Calculated properties

Q: What does SOGGA11 give for In substituting for Cr in V2CrS6 (P-1) (1 in 4) (remark: doubtful: it includes the strain energy of another functional's geometry)?
A: The substitution energy E_sub is 2.39 eV.

Task: estimate the PET-OMat-S (machine-learned potential) result for the Pt(Pd) defect in NbPdSi (Pnma, orthorhombic) (1-in-8 replacement).
Answer: substitution energy E_sub -0.38 eV

Task: estimate the DFT-PBEsol result for the Cr(Al) defect in Pt3Al (I4/mcm, tetragonal) (1-in-8 replacement).
Answer: substitution energy E_sub 2.32 eV

Task: estimate the DFT-PBEsol result for the Re(Cu) defect (site 2 of 2) in kesterite-type Cu2ZnSnS4 (1-in-8 replacement).
Answer: substitution energy E_sub 3.06 eV

Task: estimate the MS0 result for the Pb(Mo) defect (6-fold site) in ordered W0.5Mo4.5Ge3 (C2, monoclinic) (1-in-18 replacement) (remark: doubtful: it includes the strain energy of another functional's geometry).
Answer: substitution energy E_sub 4.39 eV

Q: What does DFT (LDA) give for P substituting for Ge in Si2GeSn (Ama2) (1 in 8) (remark: doubtful: it includes the strain energy of another functional's geometry)?
A: The substitution energy E_sub is 0.29 eV.

Task: estimate the DFT-PBEsol result for the Pt(Zn) defect in sphalerite (ZnS) (1-in-16 replacement).
Answer: substitution energy E_sub 3.18 eV

Task: estimate the DFT-HSE06 result for the Si(As) defect (site 2 of 2) in a sheet of As2O3 (1-in-8 replacement).
Answer: substitution energy E_sub -1.44 eV

Task: estimate the DFT-r2SCAN result for V substituting for Ti (site 2 of 2) in HfTi2SiO8 (Cmm2) (1 in 4).
Answer: substitution energy E_sub 2.21 eV

Q: What does DFT-r2SCAN give for the Co(Ni) defect (next to 3 Ni, 6 Ru and 5 Si) in RuNiSi (P3m1, trigonal) (1-in-12 replacement)?
A: The substitution energy E_sub is 0.22 eV.

Q: What does DFT-r2SCAN give for the Sc(W) defect in NiWO4 (P2/c, monoclinic) (1-in-4 replacement) (remark: not the ground state)?
A: The substitution energy E_sub is 1.18 eV.

Task: estimate the MACE-MPA-0+D3(BJ) (machine-learned potential) result for Au substituting for Zn in ilmenite-type ZnGeO3 (R-3) (1 in 8).
Answer: substitution energy E_sub 4.84 eV

Q: What does DFT-PBEsol give for vanadium on the molybdenum site in TiMoC2 (R-3m, rhombohedral) (1-in-7 replacement)?
A: The substitution energy E_sub is -0.87 eV.

Task: estimate the rVV10 result for the Pt(Nb) defect (site 2 of 2) in NbSe2 (P6_3/mmc, hexagonal) (1-in-16 replacement).
Answer: substitution energy E_sub 2.01 eV

Task: estimate the DFT-PBEsol result for the Co(Ni) defect (site 3 of 3) in Pt2PdNi3 (C2, monoclinic) (1-in-18 replacement).
Answer: substitution energy E_sub 0.01 eV

Task: estimate the DFT-HSE06 result for As substituting for Mg (site 1 of 2) in Mg3V2O8 (Cmce) (1 in 6) (remark: doubtful: it includes the strain energy of another functional's geometry).
Answer: substitution energy E_sub 6.01 eV

Task: estimate the DFT (LDA) result for In substituting for Si in SiTe2 (C2/c) (1 in 12).
Answer: substitution energy E_sub -0.15 eV

Q: What does DFT-HSE06 give for the Br(Te) defect (site 3 of 4) in ordered Mg0.375Zn0.625Se0.5Te0.5 (Pm, monoclinic) (1-in-8 replacement) (remark: doubtful: it includes the strain energy of another functional's geometry)?
A: The substitution energy E_sub is 1.08 eV.

Task: estimate the GAM result for the C(Si) defect in NiSi (Pmmn, orthorhombic) (1-in-16 replacement) (remark: doubtful: it relaxed to a cell whose proportions differ from the given one's by over 8%).
Answer: substitution energy E_sub 5.65 eV

Task: estimate the DFT-HSE06 result for the In(Ca) defect in CaAgRhH6 (F-43m, cubic) (1-in-8 replacement) (remark: doubtful: it includes the strain energy of another functional's geometry).
Answer: substitution energy E_sub 4.73 eV

Task: estimate the SCAN+rVV10 result for the Sb(P) defect in Ni5InP (P4/mmm, tetragonal) (1-in-4 replacement) (remark: doubtful: it includes the strain energy of another functional's geometry).
Answer: substitution energy E_sub 2.37 eV

Q: What does DFT (LDA) give for Sn substituting for Ga in InGa2AlSb4 (P-42m) (1 in 8) (remark: doubtful: it includes the strain energy of another functional's geometry)?
A: The substitution energy E_sub is 0.89 eV.

Q: What does DFT (LDA) give for Zn substituting for Sb in Cs3SbTe3 (R3m) (1 in 4) (remark: doubtful: it includes the strain energy of another functional's geometry)?
A: The substitution energy E_sub is 0.46 eV.

Q: What does PET-OMat-S (machine-learned potential) give for the Sb(Ta) defect (site 1 of 2) in TaIr (Pmma, orthorhombic) (1-in-12 replacement)?
A: The substitution energy E_sub is 1.73 eV.

Q: What does DFT-r2SCAN give for the Cu(Co) defect in BaGd2CoO5 (Immm, orthorhombic) (1-in-4 replacement) (remark: doubtful)?
A: The substitution energy E_sub is 0.69 eV.

Q: What does PET-OMat-S (machine-learned potential) give for Ag substituting for Pt (site 3 of 5) in Mg3Pt12Bi (P4/mmm) (1 in 24)?
A: The substitution energy E_sub is 0.58 eV.

Q: What does DFT-HSE06 give for Cl substituting for S in Pd2AgS3 (P-3m1) (1 in 18) (remark: doubtful: it includes the strain energy of another functional's geometry)?
A: The substitution energy E_sub is -0.24 eV.

Task: estimate the DFT-r2SCAN result for As substituting for N (site 2 of 4) in Ga5Al3N4P4 (R3m) (1 in 12).
Answer: substitution energy E_sub 0.16 eV

Task: estimate the PBEsol+D3(BJ) result for the Al(Cd) defect in Cs3CdBr5 (I4/mcm, tetragonal) (1-in-4 replacement) (remark: doubtful: it includes the strain energy of another functional's geometry).
Answer: substitution energy E_sub 1.01 eV

Q: What does DFT-PBEsol give for the Bi(Cd) defect (site 4 of 5) in Cd5HgTe6 (P1, triclinic) (1-in-10 replacement) (remark: doubtful)?
A: The substitution energy E_sub is 1.80 eV.

Task: estimate the r2SCAN+SOC result for the Lu(Nb) defect in WC-type NbN (1-in-18 replacement) (remark: doubtful: it includes the strain energy of another functional's geometry).
Answer: substitution energy E_sub 0.72 eV

Task: estimate the DFT-HSE06 result for the N(As) defect in ordered GaP0.25As0.5Sb0.25 (P-4m2, tetragonal) (1-in-8 replacement) (remark: doubtful: it includes the strain energy of another functional's geometry).
Answer: substitution energy E_sub 1.63 eV